DFT results

r2SCAN + spin-orbit coupling predicts that IrRhCr in I4mm has a Cr orbital moment for magnetization along [1 −1 0] of 0.054 μB, a Rh orbital moment for magnetization along [1 −1 0] of 0.013 μB, a Cr orbital moment for magnetization along [110] of 0.050 μB and a Rh orbital moment for magnetization along [110] of 0.004 μB.

r2SCAN + spin-orbit coupling predicts that CrMo3Zr2 in R-3m has an orbital magnetic moment of chromium with spins along c of -0.038 μB and an orbital contribution to the Cr magnetic moment with spins oriented along the a axis of -0.040 μB.

r2SCAN + spin-orbit coupling predicts that SnCoBa in P4/nmm has an orbital contribution to the Co magnetic moment with spins oriented along the a axis of 0.090 μB.

r2SCAN + spin-orbit coupling gives RuMn3 in Immm an orbital magnetic moment of ruthenium with spins along c of -0.012 μB.

r2SCAN + spin-orbit coupling gives RuGaBa2O6 in Fm-3m an orbital magnetic moment of oxygen with spins along c of 0.003 μB and an orbital contribution to the O magnetic moment with spins oriented along the a axis of 0.003 μB.

r2SCAN + spin-orbit coupling predicts that AgFeSc2C in P4/mmm has an orbital magnetic moment of silver with spins along c of -0.005 μB and an orbital contribution to the Ag magnetic moment with spins oriented along the a axis of -0.001 μB.

r2SCAN + spin-orbit coupling predicts that Fe2V in I4/mmm has an orbital magnetic moment of vanadium with spins along c of -0.023 μB and an orbital contribution to the V magnetic moment with spins oriented along the a axis of -0.026 μB.

r2SCAN + spin-orbit coupling predicts that PdCu2F8 in C2/m has an orbital moment μ_L of Cu for spins parallel to [−0.42 0 1] of 0.026 μB and an orbital moment μ_L of Cu for spins parallel to [0.77 0 1] of 0.045 μB.